When monoclinic MgCuGe₂O₆ [#15] is calculated with r2SCAN shifted to the HSE06 gap, the refractive index at 589 nm (along b) is 1.78, the refractive index at 589 nm (at 24° from a) is 1.79 and the refractive index at 589 nm (at 38° from c) is 1.83. When orthorhombic MgNa₂Po₂ [#72] is calculated with r2SCAN+rVV10 shifted to the HSE06 gap, the refractive index at 589 nm (along a) is 2.84, the refractive index at 589 nm (along b) is 2.79 and the refractive index at 589 nm (along c) is 2.81. When Ti3CrCo2 [Cmmm] is calculated with r2SCAN, the bulk modulus is 133 GPa. When orthorhombic Sn₂GeAsP₂ [#42] is calculated with r2SCAN, the mean Bader basin volume (Sn) is 20.4 Å³, the mean Bader basin volume (Ge) is 18.6 Å³, the mean Bader basin volume (As) is 24.4 Å³ and the mean Bader basin volume (P) is 23.4 Å³.